DFT results

Task: estimate the r2SCAN meta-GGA result for TiPN3 (C2/c).
Answer: E_f -1.1 eV atom⁻¹

Q: What does DFT (PBE) give for Ru2S2SnTe (Pc, #7)?
A: The crystallographic density D_x is 7.45 g/cm^3 and the cohesive energy per atom is 4.58 eV atom⁻¹.

Task: estimate the a learned potential, which relaxed it where DFT didn't result for N3PZr4 (R-3m, #166).
Answer: relaxed volume (MLIP only) 13.29 Å³/atom, E_form (relaxed and evaluated with an ML potential) -1.698 eV atom⁻¹ and energy above hull after MLIP-only relaxation 116 meV/atom

Q: What does r2SCAN+rVV10 give for Be(H2PO2)2 (beryllium phosphinate) (P4_12_12, #92)?
A: The crystallographic density D_x is 1.94 g/cm^3, the ΔE vs. competing phases is 32 meV/atom and the cohesive energy per atom is 4.35 eV atom⁻¹.